At the MACE-MPA-0 (machine-learned potential) level, Ta₅Mn₄Rh (#123) shows a unit cell volume (Z = 1) of 146.9 Å³.